La3Si2 (P4/mbm) was studied in rVV10, where its unit-cell volume (Z = 2) equals 284.7 Å³.